{"formula": "YSbS", "sg": "I4/mmm", "xc": "r2SCAN meta-GGA", "unscreened free-carrier plasma energy ħω_p [eV]": 5.05, "lowest of the three principal unscreened plasma energies [eV]": 0.55, "ħω of the lowest plasmon [eV]": 16.65, "solar-weighted absorptance of an optically thick sample [%]": 48, "width of the hyperbolic region [eV]": 0.87}
{"formula": "CuP15(001) surface", "sg": "P-1", "case": "outermost layer P, subsurface 2 P, from the bulk band edges", "xc": "HSE06 hybrid DFT", "CBM depth below vacuum [eV]": 3.81}
{"formula": "Ta2O5", "sg": "Cm", "case": "samarium substitutional on tantalum (Sm_Ta), site 2a at 0.48 0 0.45, in the growth that favours it most", "xc": "r²SCAN with HSE06 band edges", "charge-state +2 formation energy (E_F at the VB maximum) [eV]": 3.88, "charge-state +1 formation energy (E_F at the VB maximum) [eV]": 5.29, "charge-state 0 formation energy (E_F at the VB maximum) [eV]": 6.54, "charge-state -1 formation energy (E_F at the VB maximum) [eV]": 6.62, "charge-state -2 formation energy (E_F at the VB maximum) [eV]": 7.66}
{"formula": "Li3Sm3ZrSe8", "sg": "R-3m", "xc": "r²SCAN+rVV10", "minimum zirconium–selenium bond distance d_min [Å]": 2.72, "minimum lithium–selenium bond distance d_min [Å]": 2.80, "minimum samarium–selenium bond distance d_min [Å]": 2.88}
{"formula": "RbLiPa2S5", "sg": "I4/mcm", "xc": "r2SCAN meta-GGA", "formation energy relative to the convex hull [meV per atom]": 0.0, "cohesive energy per atom [eV per atom]": 5.16, "calculated density [g/cm3]": 5.72, "DFT+SOC formation energy [eV per atom]": -1.848}
{"formula": "LaMgPd2In4", "sg": "Amm2", "xc": "r2SCAN meta-GGA", "absolute value of the nuclear quadrupole coupling constant of magnesium [MHz]": 6.10, "highest nuclear quadrupole resonance frequency of magnesium [MHz]": 1.71}
{"formula": "ZrTa2NiSi4", "sg": "Pmm2", "case": "at 3 GPa", "xc": "HSE12s", "calculated band-gap energy [eV]": 0.00}
{"formula": "Pd2B on AlGaSb2(001)", "xc": "r2SCAN meta-GGA", "interface energy per unit area [J/m²]": 0.20}